Computed values

crystal  space group  system  functional  lowest energy found at a separation of 3.96 Å relative to the nearest-neighbor pair (charge state -2) [eV]  lowest energy found at a separation of 4.6 Å relative to the nearest-neighbor pair (charge state -2) [eV]  lowest energy found at a separation of 5.06 Å relative to the nearest-neighbor pair (charge state -2) [eV]
tungstenite (tungsten disulfide)  P6_3/mmc  carbon–molybdenum defect pair (C_S–Mo_W)  DFT (r2SCAN)  -0.08  -0.05  -0.08